First-principles data

HfNb2MoO6 (R3) by r2SCAN meta-GGA -> unit cell volume (hexagonal axes, Z = 3) 350.8 Å³
Zn₂Pt₂RhMgY₃ (Amm2, no. 38) by r2SCAN meta-GGA -> unit cell volume (18 atoms) 357.3 Å³, volume per atom 19.85 Å³
YC (Cmc2₁, no. 36) by r²SCAN+rVV10 -> unit cell volume 531.8 Å³, number of formula units Z 16, volume per atom 16.62 Å³
zincblende Sn₀.₅Ge₀.₅ by SCAN -> unit cell volume 230.6 Å³, number of atoms in the cell 8, volume per atom 28.82 Å³
GeSi7 (P-4m2) by GFN1-xTB (tight binding) -> unit cell volume 177.9 Å³, number of atoms in the cell 8, volume per atom 22.24 Å³
Tl₄Ge₈S₃ (R3̄m, no. 166) by r²SCAN+rVV10 -> unit cell volume (hexagonal axes) 1165 Å³, number of formula units Z 3, volume per atom 25.88 Å³
ordered Cd₀.₂₅Zn₀.₇₅Se₀.₂₅Te₀.₇₅ (Amm2, no. 38) by PET-OMat-S (machine-learned potential) -> unit cell volume (16 atoms) 475.7 Å³
Cu₂TeSe₃ (Cc, no. 9) by HSE06 hybrid DFT -> unit cell volume 568.6 Å³, number of formula units Z 4
corundum-type In₂O₃ by DFT (PBE) -> unit cell volume (hexagonal axes) 397.4 Å³, number of atoms in the cell 30
AlWNbTi (Cmm2, no. 35) by DFT (PBEsol) -> unit cell volume 129.1 Å³, number of formula units Z 2, volume per atom 16.14 Å³
TlGeTe₂ (P2₁/c, no. 14) by r²SCAN+rVV10 -> unit cell volume 1127 Å³, number of atoms in the cell 32
HfKS₂ (R3̄m, no. 166) by DFT-LDA -> unit cell volume (hexagonal axes, Z = 3) 246.4 Å³, volume per atom 20.53 Å³
KH4ClF4 (I-42m) by r²SCAN+rVV10 -> unit cell volume (20 atoms) 324.8 Å³
Co₄WAl (F4̄3m, no. 216) by DFT (PBEsol) -> unit cell volume (Z = 4) 274.4 Å³
ULi₃O₄ (Pmmm, no. 47) by SevenNet-l3i5 (machine-learned potential) -> unit cell volume 96.12 Å³, number of atoms in the cell 8, volume per atom 12.02 Å³
ZnBe₃S₂Te₂ (P3m1, no. 156) by SevenNet-0 (machine-learned potential) -> unit cell volume 160.5 Å³, number of atoms in the cell 8